Computed values

Sr2Rh4BiSb3 (P-4m2)
functional: r2SCAN meta-GGA
g(E_F): 0.58 per eV per atom

Mo2O3 (R-3c)
functional: r2SCAN+U
hole effective mass in the ab plane: 4.0 m_e
c-axis hole effective mass: 2.8 m_e

CaCoRhGe2 (I-4m2)
functional: r2SCAN meta-GGA
3d-projected electron count per Co site in the occupied bands: 8.0
E_F-referenced center of mass of the occupied Co 3d partial DOS: -1.68 eV
4d-projected electron count per Rh site in the occupied bands: 8.5
E_F-referenced center of mass of the occupied Rh 4d partial DOS: -3.14 eV
4s-projected electron count per Ge site in the occupied bands: 1.5
E_F-referenced center of mass of the occupied Ge 4s partial DOS: -9.24 eV

post-perovskite NaMgF3, conduction electrons
functional: HSE06 + SOC
absolute Seebeck coefficient S(T = 300 K) at doping level N = 1e+18 cm⁻³: -414 μV/K
absolute Seebeck coefficient S(T = 300 K) at doping level N = 1e+19 cm⁻³: -223 μV/K
absolute Seebeck coefficient S(T = 300 K) at doping level N = 1e+20 cm⁻³: -73 μV/K

ZrSn2O6 (P42/mnm), temperature: 300
functional: r2SCAN meta-GGA
κ_L along c at 300 K (r2SCAN-BTE): 29.62 W m⁻¹ K⁻¹

Rb3Br2Cl (Immm)
functional: r2SCAN+rVV10
m_h* along b: 2.2 m_e
a-axis hole mass m_h,a: 3.9 m_e
c-axis hole effective mass: 7.7 m_e

RbCrH2F6 (C2/c)
functional: r2SCAN+U+rVV10
E above hull: 45 meV/atom
density: 3.22 g cm⁻³

Bi5Ga3Cl12 (R-3c)
functional: r2SCAN+rVV10
conduction-band density-of-states effective mass: 8.8 m_e
electron effective density of states (Nc) at 300 K: 6.5e+20 per cm³
energy offset of the second conduction band from the first: 0.00 eV
effective mass of holes: 7.1 m_e
hole DOS mass m_dh: 9.1 m_e
effective DOS N_v (T = 300 K): 6.9e+20 per cm³